Calculated properties

AlZn (space group P4/nmm), neutral antisite Al on the Zn sublattice, periodic cell with 32 atoms by r²SCAN => average outward displacement of the defect's nearest neighbors 0.012 Å, maximum host-atom displacement 0.026 Å
Y3Fe4Ga4 (space group I-42m), neutral Y vacancy, 33-atom cell by r²SCAN => average outward displacement of the defect's nearest neighbors -0.087 Å, maximum host-atom displacement 0.903 Å